DFT results

| formula | space group | system | method | remark | result |
|---|---|---|---|---|---|
| H4CdCN2OCl2 | P-1, #2 | substitutional P on the O site, 1 of 4 replaced | rVV10 | - | total spin magnetic moment of the cell 1 μB; max. atomic spin moment m_s 0.257 μB |
| silver scandium indium oxide (Ag2ScInO4) | P-3m1, #164 | In-on-Sc antisite, in equilibrium with the host's decomposition products | r2SCAN with HSE06 band edges | - | formation energy in the 0 charge state with the Fermi level at the valence band maximum 0.23 eV |
| Ba2SiS4 (barium thiosilicate) | P21/m, #11 | p-type transport | r2SCAN + SOC | - | Seebeck coefficient at 600 K and a carrier concentration of 1e+18 cm⁻³ 697 μV K⁻¹; Seebeck coefficient at 600 K and a carrier concentration of 1e+19 cm⁻³ 499 μV K⁻¹; Seebeck coefficient at 600 K and a carrier concentration of 1e+20 cm⁻³ 302 μV K⁻¹; Seebeck coefficient at 600 K and a carrier concentration of 1e+21 cm⁻³ 122 μV K⁻¹ |
| potassium silver fluoride (KAg5F6) | C2/m, #12 | - | r²SCAN | - | Bader partial charge averaged over K sites 0.87 e; Bader partial charge averaged over Ag sites 0.74 e; Bader partial charge averaged over F sites -0.76 e |
| TaRuN | P4/nmm | - | HSE06 | - | calculated E_g 0.00 eV |
| Na2SnGeI3Br3 | P21/m, #11 | - | r2SCAN+rVV10 | - | lowest zone-centre optical mode frequency -29 cm^-1; maximum phonon frequency ω_max at Γ (with NAC) 216 cm^-1 |
| Ca7H12Cl2 | P-6, #174 | - | r²SCAN | - | ΔE_hull 0.0 meV atom⁻¹; cohesive energy per atom 3.14 eV atom⁻¹; D_calc 2.20 g/cm^3 |
| calcium nickel germanide (Ca2Ni2Ge) | C2/c, #15 | - | r²SCAN | - | absorptive part of the interband relative permittivity at 0.5 eV 47; absorptive part of the interband relative permittivity at 0.75 eV 28; absorptive part of the interband relative permittivity at 1 eV 26; absorptive part of the interband relative permittivity at 1.25 eV 20; absorptive part of the interband relative permittivity at 1.5 eV 22; absorptive part of the interband relative permittivity at 2 eV 15 |
| 3C-SiC | F-43m | B on Si's site next to a vacancy of Si | r²SCAN | B_Si–v_Si(0) can rearrange into a lower defect; B_Si–v_Si can rearrange into a lower defect | (1-/0) CTL above the VBM 0.70 eV |
| MgCdGa4S8 | P-4 | - | r2SCAN shifted to the HSE06 gap | - | direct absorption onset at α = 1 μm⁻¹ 3.60 eV; calculated absorption onset energy minus bandgap 0.05 eV; direct absorption onset at α = 10 μm⁻¹ 4.35 eV; direct absorption coefficient at 589 nm 0.00 per μm; theoretical maximum power conversion efficiency of a 0.5 μm thick solar cell from direct absorption 0.9 % |
| titanium copper sulfide (TiCu3S4) | P-43m, #215 | substitutional Se on the S site, 1 of 16 replaced | r²SCAN | - | cell parameter a 5.459 Å; average distance from the impurity site to the 4 nearest atoms 2.441 Å; ΔV/V (per-atom volumes) 0.661 % |
| MnPd3Al2 intermetallic | P4/mmm, #123 | - | r²SCAN | - | width of the hyperbolic region 0.02 eV; average interband ε₂ between 800 and 2500 nm 41 |